First-principles data

- cubic Ca3AgO4 [Pm-3m, no. 221]: r²SCAN interband ε2 (3 eV) 0.28, interband ε2 (5 eV) 2.3